DFT results

formula & symmetry & system & theory & result \\
\hline
RuAl2 & #123 & - & r²SCAN+SOC & density of states within about 0.4 eV of the Fermi level 0.376 states/eV per atom \\
PdPt2NiSiGe & #156 & (2,2) superlattice & MACE-MPA-0 (machine-learned potential) & energy of formation -0.46 eV/atom \\
Na5FeCl8 & #65 & - & r²SCAN+U+rVV10 & distance to the next valence band of its spin 0.09 eV \\
MgSeO3·2H2O & P21/c & at 300 K & r²SCAN & lattice thermal conductivity (b) 2.5 W/(m K) \\
La8Zn2Al & #12 & - & r²SCAN & calculated band gap 0.00 eV \\
ordered MgSe0.5S0.5 & #160 & - & DD-r²SCANH with spin-orbit coupling & excess of the least direct gap over the band gap by DD-r2SCANH 0.00 eV \\
C15H12FN3O & #4 & - & r²SCAN+rVV10 & distance to the next valence band 0.00 eV \\
Co3Pt2 & #43 & - & r²SCAN & plasma frequency 4.38 eV; rms Fermi velocity 3.35 ×10⁵ m/s; resistivity times mean free path 14.8 ×10⁻¹⁶ Ω m²; lowest plasma frequency 3.95 eV; highest plasma frequency 4.75 eV; resistivity times mean free path along best axis 13.3 ×10⁻¹⁶ Ω m² \\
CuNbO3F & #2 & temperature: 600 K & r²SCAN & median speed (heat carriers along the best direction) 2.5 km/s; median lifetime (heat carriers along the best direction) 3.5 ps \\
Rh2AuZn8 & C2/m & - & r²SCAN & energy of formation -0.28 eV/atom \\
Mg2NiCu & #225 & - & r²SCAN & plasma frequency 7.24 eV; rms Fermi velocity 8.45 ×10⁵ m/s; resistivity times mean free path 8.05 ×10⁻¹⁶ Ω m² \\
Sc2Ti2C3 & #12 & - & r²SCAN & volume 13.0 Å³/atom \\